DFT results

## Sr2LuRuO6 (space group No. 14)
r2SCAN meta-GGA results
μ_0M_s: 0.00 T
magnetic energy difference ΔE = E_other − EFM (lowest-energy other order): -39 meV per magnetic atom

## ScNi4Pt (space group No. 216)
r2SCAN meta-GGA results
μ_0M_s: 0.29 T
Fermi-level spin polarization: -66 %

## Mn2Co3Zn3 (space group No. 47)
r2SCAN meta-GGA results
μ_0M_s: 1.36 T
Fermi-level spin polarization: -9 %

## Ca3PdN (space group No. 51)
r2SCAN meta-GGA results
μ_0M_s: 0.047 T
Fermi-level spin polarization: 4 %

## EuIr2Ge2 (space group No. 139)
r2SCAN meta-GGA results
μ_0M_s: 0.88 T
Fermi-level spin polarization: 45 %

## Rb2MnMoN4 (space group No. 5)
r2SCAN meta-GGA results
μ_0M_s: 0.081 T
Fermi-level spin polarization: 78 %

## Sc4CoCu3 (space group P4/mmm)
r2SCAN meta-GGA results
μ_0M_s: 0.049 T
Fermi-level spin polarization: 7 %

## TaV5Ru6 (space group No. 65)
r2SCAN meta-GGA results
μ_0M_s: 0.34 T
Fermi-level spin polarization: 72 %

## CaFeB (space group No. 129)
r²SCAN+rVV10 results
μ_0M_s: 0.23 T
Fermi-level spin polarization: -79 %

## Hf3CuZn2 (space group No. 123)
r2SCAN meta-GGA results
μ_0M_s: 0.081 T
Fermi-level spin polarization: -41 %

## LiPa2PuS4 (space group No. 10)
r2SCAN meta-GGA results
μ_0M_s: 0.21 T
Fermi-level spin polarization: 70 %

## Rb2CdNp3O12 (space group No. 2)
r²SCAN+U results
μ_0M_s: 0.035 T

## K3La2CeSe6 (space group No. 12)
r²SCAN+rVV10 results
μ_0M_s: 0.031 T

## MnPd6Ge (space group No. 123)
r2SCAN meta-GGA results
μ_0M_s: 0.48 T
Fermi-level spin polarization: -12 %

## K2TlNpBr6 (space group No. 14)
r²SCAN+rVV10 results
μ_0M_s: 0.13 T

## Fr2RuBr6 (space group No. 225)
r²SCAN+rVV10 results
μ_0M_s: 0.076 T